Simulation summary

1. Cu2HgO4 [I41/a]: r2SCAN square root of the c-axis mean-square displacement (MSD) of Cu at 298 K 0.062 angstrom, 298 K rms displacement ⟨u_⊥c²⟩^(1/2) of copper atoms 0.075 angstrom, square root of the c-axis mean-square displacement (MSD) of Hg at 298 K 0.079 angstrom, 298 K rms displacement ⟨u_⊥c²⟩^(1/2) of mercury atoms 0.086 angstrom, square root of the c-axis mean-square displacement (MSD) of O at 298 K 0.075 angstrom, 298 K rms displacement ⟨u_⊥c²⟩^(1/2) of oxygen atoms 0.095 angstrom
2. BeZn4S5 [No. 119]: r2SCAN square root of the c-axis mean-square displacement (MSD) of Zn at 298 K 0.097 angstrom, 298 K rms displacement ⟨u_⊥c²⟩^(1/2) of zinc atoms 0.099 angstrom, square root of the c-axis mean-square displacement (MSD) of Be at 298 K 0.096 angstrom, 298 K rms displacement ⟨u_⊥c²⟩^(1/2) of beryllium atoms 0.096 angstrom, square root of the c-axis mean-square displacement (MSD) of S at 298 K 0.084 angstrom, 298 K rms displacement ⟨u_⊥c²⟩^(1/2) of sulfur atoms 0.085 angstrom
3. KV5Se8 [Cm]: r2SCAN K a-axis RMS displacement at 298 K 0.225 angstrom, root-mean-square displacement of potassium atoms along b at 298 K 0.139 angstrom, square root of the c-axis mean-square displacement (MSD) of K at 298 K 0.182 angstrom, V a-axis RMS displacement at 298 K 0.091 angstrom, root-mean-square displacement of vanadium atoms along b at 298 K 0.089 angstrom, square root of the c-axis mean-square displacement (MSD) of V at 298 K 0.094 angstrom
4. Ni2MgO3 [No. 71]: r2SCAN+U O a-axis RMS displacement at 298 K 0.065 angstrom, root-mean-square displacement of oxygen atoms along b at 298 K 0.065 angstrom, square root of the c-axis mean-square displacement (MSD) of O at 298 K 0.065 angstrom
5. VTaBa2O6 [No. 139]: r2SCAN+U square root of the c-axis mean-square displacement (MSD) of O at 298 K 0.076 angstrom, 298 K rms displacement ⟨u_⊥c²⟩^(1/2) of oxygen atoms 0.075 angstrom
6. Gd3OsO7 [Amm2]: r2SCAN O a-axis RMS displacement at 298 K 0.078 angstrom, root-mean-square displacement of oxygen atoms along b at 298 K 0.097 angstrom, square root of the c-axis mean-square displacement (MSD) of O at 298 K 0.116 angstrom
7. BaSrNI [R-3m]: r2SCAN+rVV10 square root of the c-axis mean-square displacement (MSD) of Ba at 298 K 0.097 angstrom, 298 K rms displacement ⟨u_⊥c²⟩^(1/2) of barium atoms 0.105 angstrom, square root of the c-axis mean-square displacement (MSD) of Sr at 298 K 0.097 angstrom, 298 K rms displacement ⟨u_⊥c²⟩^(1/2) of strontium atoms 0.102 angstrom, square root of the c-axis mean-square displacement (MSD) of N at 298 K 0.119 angstrom, 298 K rms displacement ⟨u_⊥c²⟩^(1/2) of nitrogen atoms 0.114 angstrom
8. Au2Se [P4/nmm]: r2SCAN+rVV10 square root of the c-axis mean-square displacement (MSD) of Au at 298 K 0.171 angstrom, 298 K rms displacement ⟨u_⊥c²⟩^(1/2) of gold atoms 0.122 angstrom, square root of the c-axis mean-square displacement (MSD) of Se at 298 K 0.132 angstrom, 298 K rms displacement ⟨u_⊥c²⟩^(1/2) of selenium atoms 0.128 angstrom
9. tetragonal FeMnAs: r2SCAN square root of the c-axis mean-square displacement (MSD) of Mn at 298 K 0.082 angstrom, 298 K rms displacement ⟨u_⊥c²⟩^(1/2) of manganese atoms 0.095 angstrom, square root of the c-axis mean-square displacement (MSD) of Fe at 298 K 0.074 angstrom, 298 K rms displacement ⟨u_⊥c²⟩^(1/2) of iron atoms 0.086 angstrom, square root of the c-axis mean-square displacement (MSD) of As at 298 K 0.072 angstrom, 298 K rms displacement ⟨u_⊥c²⟩^(1/2) of arsenic atoms 0.079 angstrom
10. Nd3NaGeS7 [No. 173]: r2SCAN square root of the c-axis mean-square displacement (MSD) of S at 298 K 0.090 angstrom, 298 K rms displacement ⟨u_⊥c²⟩^(1/2) of sulfur atoms 0.089 angstrom
11. InNaBr4 [No. 19]: r2SCAN+rVV10 Na a-axis RMS displacement at 298 K 0.210 angstrom, root-mean-square displacement of sodium atoms along b at 298 K 0.210 angstrom, square root of the c-axis mean-square displacement (MSD) of Na at 298 K 0.259 angstrom, In a-axis RMS displacement at 298 K 0.150 angstrom, root-mean-square displacement of indium atoms along b at 298 K 0.169 angstrom, square root of the c-axis mean-square displacement (MSD) of In at 298 K 0.171 angstrom
12. Bi2Ni4Zr2HfSb2 [No. 121]: r2SCAN square root of the c-axis mean-square displacement (MSD) of Bi at 298 K 0.062 angstrom, 298 K rms displacement ⟨u_⊥c²⟩^(1/2) of bismuth atoms 0.080 angstrom, square root of the c-axis mean-square displacement (MSD) of Sb at 298 K 0.078 angstrom, 298 K rms displacement ⟨u_⊥c²⟩^(1/2) of antimony atoms 0.063 angstrom